First-principles data

Calculations on rhombohedral perovskite lanthanum manganite with r²SCAN+U yield a real permittivity ε′ at 633 nm of -0.14 and an imaginary part of the dielectric constant at a wavelength of 633 nm of 1.9.